Compound; Symmetry; Case; Method; Result
trigonal BS2Ta2; P-3m1, no. 164; -; r2SCAN+rVV10; "formation energy with respect to competing phases 59 meV atom⁻¹; DOS at E_F 0.26 per eV per atom"
rhombohedral C2MoV; R3m, no. 160; -; r2SCAN+SOC; "near-Fermi-level density of states (DOS, window half-width ≈ 0.2 eV) 0.665 states/eV per atom; Fermi-surface average of v_F 3.461 10⁵ m/s"
trigonal BaF6Pb2; P321, no. 150; -; PBE0; net magnetic moment μ 0.00 μ_B/atom
monoclinic O5SbV; C2/c, no. 15; H_i center; r2SCAN+rVV10, against HSE06's band edges; "H_i donor level below the CBM 0.47 eV; deepest defect transition level, from the nearer of the VBM and CBM 0.47 eV"
monoclinic KMo2TcTe3; Pm, no. 6; -; r2SCAN+rVV10; volume 26.0 Å^3/atom
orthorhombic AsIn2Y5; Ama2, no. 40; -; r2SCAN meta-GGA; volume 27.7 Å^3/atom
orthorhombic titanium monosilicide; Cmmm, no. 65; -; r2SCAN meta-GGA; near-Fermi-level density of states (DOS, window half-width ≈ 0.2 eV) 0.542 states/eV per atom
hexagonal CdPd; P-6m2, no. 187; -; PET-OMat-S (machine-learned potential); lowest zone-center optical phonon frequency (negative if imaginary) 96.56 cm-1